Computed values

With DFT-r2SCAN, we obtain for YScS (Pmmn, No. 59) a Fermi-level density of states of 0.62 per eV per atom.
Calculations on CaPt4Sn (F-43m) with DFT-r2SCAN yield a Fermi-level density of states of 0.60 per eV per atom.
Calculations on MgHfPdCu (F-43m, No. 216) with DFT-r2SCAN yield a Fermi-level density of states of 0.58 per eV per atom.
With r2SCAN+rVV10, we obtain for Ag3NpCl8 (R-3m) a Fermi-level density of states of 0.69 per eV per atom.
With DFT-r2SCAN, we obtain for Pd8GaSn2 (Immm) a Fermi-level density of states of 0.36 per eV per atom.
With DFT-r2SCAN, we obtain for Rh2ZrIn (Fm-3m, No. 225) a Fermi-level density of states of 0.72 per eV per atom.
Calculations on Zr3Ni4Ge2Si2 (Immm, No. 71) with DFT-r2SCAN yield a Fermi-level density of states of 0.19 per eV per atom.
Calculations on TaCo2B (P21/c, No. 14) with DFT-r2SCAN yield a Fermi-level density of states of 0.34 per eV per atom.